DFT results

PET-OMat-S (machine-learned potential) predicts that Hg4SnS4Te [R3m] has a lowest optical phonon at the zone centre (negative if imaginary) of -95.80 cm⁻¹.
r²SCAN gives Fe3Se4 [Fd-3m] (at 5 GPa) (remark: doubtful) a lowest optical phonon at the zone centre (negative if imaginary) of 85.97 cm⁻¹.
r²SCAN gives Mn2InC2 [Cmmm] (remark: not the ground state; doubtful) a lowest optical phonon at the zone centre (negative if imaginary) of 54.76 cm⁻¹.
GGA-PBEsol predicts that CoAgTe4 [P2/m] (at 1 GPa) has a lowest optical phonon at the zone centre (negative if imaginary) of 66.68 cm⁻¹.
r²SCAN+D3(BJ) predicts that monoclinic NO2 (at 6 GPa) has a lowest optical phonon at the zone centre (negative if imaginary) of 76.92 cm⁻¹.
r²SCAN predicts that MgY2Rh2 [Immm] (at 3 GPa) has a lowest optical phonon at the zone centre (negative if imaginary) of 110.3 cm⁻¹.
r²SCAN gives IrSn2 [Fm-3m] a lowest optical phonon at the zone centre (negative if imaginary) of 143.4 cm⁻¹.
r²SCAN predicts that Sc2Hf2O7 [C2/m] has a lowest optical phonon at the zone centre (negative if imaginary) of 38.66 cm⁻¹.
PET-OMAD-S (machine-learned potential) gives fluorite-type BaBr2 a lowest optical phonon at the zone centre (negative if imaginary) of 91.79 cm⁻¹.
r²SCAN gives MgZn4SeTe4 [Imm2] (+2.4% [001] uniaxial strain) a lowest optical phonon at the zone centre (negative if imaginary) of 38.58 cm⁻¹, a mean electronic relative permittivity of 6.961 and a long-wavelength refractive index (mean over directions) of 2.638.
r²SCAN gives ScGa2Al3 [P-4m2] a lowest optical phonon at the zone centre (negative if imaginary) of 88.20 cm⁻¹.
SevenNet-0 (machine-learned potential) predicts that CdSn2As2 [R-3m] has a lowest optical phonon at the zone centre (negative if imaginary) of 38.65 cm⁻¹.
PET-OMat-S+D3(BJ) (machine-learned potential) gives Hf3Zr2S6Se4 [P3m1] (at 1 GPa) a lowest optical phonon at the zone centre (negative if imaginary) of 17.56 cm⁻¹.
r²SCAN predicts that In2SbPS6 [Pmn21] has a lowest optical phonon at the zone centre (negative if imaginary) of -156.9 cm⁻¹.
PBEsol+U predicts that Eu2FeH6 [Fm-3m] ((001) plane strained biaxially by +1%) has a lowest optical phonon at the zone centre (negative if imaginary) of 103.7 cm⁻¹.
SevenNet-0 (machine-learned potential) gives ordered Hf0.5Ti0.5Ru [Fm-3m] a lowest optical phonon at the zone centre (negative if imaginary) of 91.95 cm⁻¹.